1. MgZnGeO4 (P4122, No. 91): r2SCAN r.m.s. amplitude of thermal vibration of O along the c-axis at T = 298 K 0.067 Å, 298 K rms displacement ⟨u_⊥c²⟩^(1/2) of oxygen atoms 0.066 Å
2. TiP2O6F2 (P-3m1, No. 164): r2SCAN+rVV10 distance to the convex hull 0.0 meV atom⁻¹, cohesion energy 5.63 eV/atom, density 2.95 g/cm3
3. InGaSe5 (Cc, No. 9): r2SCAN net magnetization 0.0 μB per atom
4. Nb2Co7 (Fmmm, No. 69), absolute temperature 300 K: r2SCAN phonon frequency below which 50% of the heat is carried 95 cm^-1, phonon frequency below which 90% of the heat is carried 208 cm^-1
5. La3WO6(BO3) (P63, No. 173): GW (G₀W₀@r2SCAN) calculated Eg^dir 5.29 eV, quasiparticle residue at the top of the valence band 0.76, Z factor at the conduction band edge 0.80, calculated band gap including spin-orbit coupling 5.24 eV, calculated SOC-corrected minimum direct gap 5.26 eV
6. Rb3Tl3PbCl8 (R-3m): r2SCAN+rVV10 VBM-referenced center of mass of the occupied Pb 6s partial DOS -5.66 eV, number of electrons in occupied 6p states per Pb atom 1.3, number of electrons in occupied 3p states per Cl atom 5.6, VBM-referenced center of mass of the occupied Cl 3p partial DOS -1.44 eV
7. HfSn2S6 (R-3, No. 148), 1.5 GPa: HSE06+D3(BJ) (remark: without LO-TO splitting) maximum zone-center phonon frequency (no LO-TO splitting) 350 cm^-1
8. Ti2Pd3 (Cmcm): r2SCAN C44 12.7 GPa, C55 55.2 GPa, C66 45.0 GPa